DFT results

| Compound | Symmetry | Functional | Volume dependence of the magnetic moment, ∂ln m/∂ln V | Bulk modulus (K) [GPa] |
|---|---|---|---|---|
| SrCrCuAs2 | I-4m2 | r²SCAN | 0.43 | 60.6 |
| Ba6PdP2 | C2/m | r²SCAN+rVV10 | -1.43 | 13.0 |
| orthorhombic Ni5RhCu2 | Immm, orthorhombic | r²SCAN | 0.75 | 209 |
| orthorhombic CeAgSi2 | Cmcm, orthorhombic | r²SCAN | 1.05 | 89.3 |
| tetragonal Cu4MnS5 | I-4, tetragonal | r²SCAN | 1.29 | 79.9 |
| Y2FeIn3 | P63/mmc | r²SCAN | 0.48 | 72.4 |